Within OFR2, W3Fe [Fm-3m] (remark: not the ground state) is found to have an atomic volume of 15 Å³ per atom.